Within r2SCAN, Cu7Ag (space group C2/m) is found to have a ρλ figure of merit along the worst transport axis of 7.70 ×10⁻¹⁶ Ω m².

Within r2SCAN, CaHfAu4 (space group P4/mmm) is found to have a compression modulus of 113 GPa.

Rb2O2 (space group Immm) was studied in r2SCAN, where its average on-site IFC (Rb) equals 51 N/m and its average on-site IFC (O) equals 144 N/m.

RuNi (space group P4/nmm) was studied in PBEsol+DMFT, where its largest persistent d-electron local moment in the paramagnet equals 0.159 μ_B, its highest instantaneous on-site magnetic moment of the d electrons equals 1.590 μ_B and its quasi-particle mass in units of the bare band mass equals 1.522.

Within TM, Mg6Cd2Zn4Te9S3 (space group Pm) (remark: doubtful: it includes the strain energy of another functional's geometry) is found to have a Mg3CdZn2S6–Mg3CdZn2Te6 mixing energy (R3m endmembers as reference) of 61.89 meV atom⁻¹.

Within PBEsol, Ga2AlP2Bi (space group Imm2) (on the lattice of Ga2AlP2Sb) is found to have an average nearest-neighbor distance ⟨d_NN⟩ of 2.393 Å and a Bi-site bond length averaged over the 4 nearest neighbours of 2.661 Å.

Zr6MnBi2 (space group P-62m) was studied in r2SCAN with spin–orbit coupling, where its anisotropy constant K equals 0.19 MJ/m³ and its E_MAE equals 0.25 meV per magnetic atom.

Pd8InTe2 (space group C2/m) was studied in r2SCAN, where its zz component of the In electric-field-gradient tensor in its principal axis system equals -4.02 ×10²¹ V/m², its η_Q(In) equals 0.71, its size of the In NMR quadrupolar coupling C_Q equals 75.0 MHz, its highest zero-field quadrupole resonance frequency of the In nuclei equals 12.0 MHz, its zz component of the Te electric-field-gradient tensor in its principal axis system equals -7.42 ×10²¹ V/m² and its η_Q(Te) equals 0.80.

amorphous Ta85Ga8Zr7 oxide was studied in r2SCAN+rVV10 (remark: a learned potential made the glass), where its mass density (ρ) equals 7.147 g/cm3, its Young modulus equals 91.828 GPa, its average cation CN equals 5.594, its mean bond length equals 1.965 Å and its formation energy equals -2.991 eV/atom.

Within r2SCAN+rVV10, a NbTeI(0001) slab (space group P31m) (remark: may be polar) is found to have a surface energy of 0.2 J/m^2.

Within r2SCAN with spin–orbit coupling, Tl5BiF8 (space group R-3m) is found to have a valence-band spin splitting of 0.00 meV, a valence-band spin-splitting strength α_v of 0.00 eV Å, an energy separation of the spin-split conduction bands of 0.00 meV and a spin-splitting coefficient α for conduction electrons of 0.00 eV Å.

Within r2SCAN, La7YAl8O24 (space group Pm-3m) is found to have an electron effective mass for density of states calculations of 0.90 m0, a conduction band effective density of states N_c at 300 K of 2.1e+19 cm^-3, an E_CB2 − E_CB1 of 0.00 eV, a hole eff. mass of 1.6 m0, a m*_DOS,h of 6.0 m0 and an effective density of states for holes at T = 300 K of 3.7e+20 cm^-3.